{"formula": "AuMgPt4", "sg": "P-6", "xc": "DFT-PBEsol", "cell volume (6 atoms) [Å³]": 92.61}
{"formula": "matlockite-type SrFCl", "xc": "DFT-PBEsol", "cell volume V [Å³]": 115.8, "number of formula units Z": 2}
{"formula": "ZnTiLaGe2", "sg": "I-4m2", "xc": "DFT-r2SCAN", "unit cell volume (10 atoms) [Å³]": 202.6}
{"formula": "InPS4", "sg": "I-4", "xc": "AM05", "cell volume (12 atoms) [Å³]": 302.3, "volume per atom [Å³]": 25.19}
{"formula": "lithium hexafluorostannate", "sg": "C2/m", "xc": "DFT-PBEsol", "cell volume V (Z = 2) [Å³]": 194.0}
{"formula": "RuRb3F6", "sg": "I4/mmm", "xc": "DFT-PBEsol", "conventional cell volume [Å³]": 396.8, "number of formula units Z": 2}
{"formula": "UAu2Sn", "sg": "I4/mmm", "xc": "DFT-r2SCAN", "volume of the unit cell [Å³]": 177.7, "number of atoms in the cell": 8, "volume per atom [Å³]": 22.21}
{"formula": "NiNbTe5", "sg": "Cmcm", "xc": "r2SCAN+rVV10", "cell volume [Å³]": 744.8, "number of formula units Z": 4}
{"formula": "Mn2Mg2S3Se", "sg": "C2/m", "xc": "DFT-PBEsol", "cell volume [Å³]": 278.0, "number of formula units Z": 2}
{"formula": "PbCaGe", "sg": "F-43m", "xc": "SevenNet-l3i5 (machine-learned potential)", "unit cell volume [Å³]": 355.9, "number of formula units Z": 4, "volume per atom [Å³]": 29.66}
{"formula": "In2SnS", "sg": "I-42d", "xc": "PET-OMat-S (machine-learned potential)", "volume of the conventional unit cell [Å³]": 516.8, "number of formula units Z": 4}
{"formula": "CuIrNi4NbTe2", "sg": "C2/m", "xc": "DFT-r2SCAN", "unit cell volume [Å³]": 566.3, "number of atoms in the cell": 36}
{"formula": "barium nonahydridorhenate", "sg": "P63/mmc", "xc": "DFT (LDA)", "unit-cell volume (22 atoms) [Å³]": 209.4}
{"formula": "Sc3O4F", "sg": "Pnma", "xc": "DFT-r2SCAN", "unit cell volume [Å³]": 427.2, "number of formula units Z": 4}
{"formula": "Hf2Se5", "sg": "P21/m", "xc": "r2SCAN+rVV10", "unit cell volume [Å³]": 683.8, "number of formula units Z": 4, "volume per atom [Å³]": 24.42}
{"formula": "Na5Mg2AlF12", "sg": "R3", "xc": "DFT-r2SCAN", "conventional cell volume (hexagonal axes, Z = 3) [Å³]": 690.6}
{"formula": "Ga4NP2Sb", "sg": "R3m", "xc": "DFT-PBEsol", "unit cell volume (hexagonal axes, 24 atoms) [Å³]": 473.4}
{"formula": "Ti2H", "sg": "C2/m", "xc": "DFT-r2SCAN", "unit-cell volume (Z = 2) [Å³]": 71.20}
{"formula": "Hg3AgSbO6", "sg": "R-3c", "xc": "SevenNet-l3i5+D3(BJ) (machine-learned potential)", "volume of the unit cell (hexagonal axes) [Å³]": 1020, "number of atoms in the cell": 66, "volume per atom [Å³]": 15.46}
{"formula": "B3NPAs", "sg": "P3m1", "xc": "DFT-PBEsol", "volume of the unit cell [Å³]": 62.40, "number of atoms in the cell": 6, "volume per atom [Å³]": 10.40}
{"formula": "ScCsS2", "sg": "P63/mmc", "xc": "MACE-MPA-0 (machine-learned potential)", "volume of the unit cell (Z = 2) [Å³]": 210.0, "volume per atom [Å³]": 26.24}
{"formula": "Y5N", "sg": "R-3m", "xc": "DFT-r2SCAN", "cell volume V (hexagonal axes, 18 atoms) [Å³]": 485.0}
{"formula": "Al2Ni2Co", "sg": "Imm2", "xc": "DFT-PBE", "unit cell volume (10 atoms) [Å³]": 120.6, "volume per atom [Å³]": 12.06}
{"formula": "tetragonal CuSrO2", "xc": "DFT-r2SCAN", "volume of the conventional unit cell (Z = 1) [Å³]": 52.64}